Simulation summary

[LDA] filled skutterudite PrFe4P12: aggregate shear modulus = 131 GPa, Young's modulus of a randomly oriented polycrystal = 317 GPa, aggregate Poisson's ratio = 0.209, single-crystal elastic constant C11 = 370 GPa, single-crystal elastic constant C12 = 87.6 GPa, single-crystal elastic constant C13 = 87.6 GPa
[vdW-DF-cx] auricupride (Cu3Au): aggregate shear modulus = 53.5 GPa, Young's modulus of a randomly oriented polycrystal = 145 GPa, aggregate Poisson's ratio = 0.352, single-crystal elastic constant C11 = 204 GPa, single-crystal elastic constant C12 = 142 GPa, single-crystal elastic constant C13 = 142 GPa; vs expt.: C11 = 190.7 GPa (fcc, single crystal, ordered), C12 = 135 GPa (L1_2, single crystal, 298 K); Cu3Au (fcc, Fm-3m): Young's modulus = 114.74 GPa (polycrystal)